[r²SCAN] Ba12IrAg6 intermetallic in R-3, rhombohedral: volume = 45.5 Å^3/atom